LiUF6 (space group R-3, #148) by r²SCAN+U (remark: the magnetic order is undecided) => total magnetic moment per formula unit 1.00 μB
Sr3Cr2MoO9 (space group P6_3/mmc, #194) by PBE+U => magnetic moment 0.00 μB/formula unit
Rb2SrBeH6 (space group C2/m, #12) by DFT-r2SCAN => total spin moment 0.00 μB/formula unit
W17O47 (space group P2/m, #10) by r²SCAN+U (remark: the magnetic order is undecided) => magnetic moment 1.72 μB/formula unit
GdAl3C3 (space group P6_3/mmc, #194) by DFT-r2SCAN => total magnetic moment 7.0 μB per formula unit
ilmenite-type sodium manganese trichloride by WC (remark: other calculations of this phase find no net moment) => net magnetic moment 5.0 μB/formula unit
TlCa2PuBr8 (space group P2/m, #10) by r²SCAN+U => total spin moment 5.00 μB per formula unit
CuScSi2O6 (space group C2/c) by DFT-HSE06 => total magnetic moment per formula unit 0.00 μB
CeIr4PtSi2 (space group Immm, #71) by DFT-r2SCAN => magnetic moment per formula unit 0.26 μB
ErMoO4Cl (space group C2/m) by r²SCAN+rVV10 (remark: 4f moments left out) => net moment 0.00 μB/formula unit
CoP4 (cobalt tetraphosphide) (space group P2_1/c, #14) by DFT-r2SCAN => net moment m per formula unit 0.00 Bohr magnetons
Cs2La2Ti3O10 (space group I4/mmm) by r²SCAN+U+rVV10 => total magnetic moment 0.00 μB per formula unit
Mn4NbGa3 (space group I4/mmm, #139) by SCAN (remark: another spin order may be lower) => magnetic moment per formula unit 12.10 μB
Mn5Fe (space group P4/mmm, #123) by DFT-r2SCAN => magnetic moment per formula unit 5.70 μB
Cs2CuHS2 (space group P2_1/m, #11) by r²SCAN+rVV10 => magnetic moment per formula unit 0.00 μB
Sr2Cd6Sn3 (space group P-62m, #189) by r²SCAN+rVV10 => net moment 0.00 μB/formula unit
AgMg2AlTe4 (space group I-42m, #121) by DFT-HSE06 => magnetic moment 0.00 μB/formula unit
Tl3Pb2NpS6 (space group C2/m, #12) by r²SCAN+rVV10 => magnetic moment 0.00 μB/formula unit
AgMnAlTe3 (space group Cm, #8) by DFT-HSE06 (remark: not the ground state) => total magnetic moment 5.00 μB/formula unit
UCo2Ge2 (space group I4/mmm) by DFT-HSE06 => magnetic moment per formula unit 4.08 μB
Gd2Au7AlP3 (space group I-4m2, #119) by PBE+U => magnetic moment 0.00 μB per formula unit
BaLaFe2O6 (space group Fm-3m) by DFT-PBE (remark: other calculations of this phase find no net moment) => net moment per formula unit 6.68 μB
Tl2Cu2TiS4 (space group P4_2/mcm, #132) by r²SCAN+rVV10 => magnetic moment per formula unit 0.00 μB
Ca2NiSi3 (space group Fddd) by DFT-PBEsol => magnetic moment 0.00 μB/formula unit